DFT results

Al2Ga2Sb3As [P3m1, #156] / PET-MAD-S 1.6 (machine-learned potential) / unit-cell volume 220.2 Å³ / number of formula units Z 1
InAl2AsSb2 [P3m1] / HSE06 hybrid DFT / cell volume 173.7 Å³ / number of atoms in the cell 6